DFT results

Crystal	Space group	Theory	Net moment per formula unit [μB]
Pu2N2Te	I4/mmm	r2SCAN	8.0